Computed values

Within derived from a search for surface states (r2SCAN), Sr3BO3As (P6_3/mmc, no. 194) (remark: may differ on a face or cut of like energy) is found to have a semilocal E_g(surface)/E_g(bulk) of 34 %.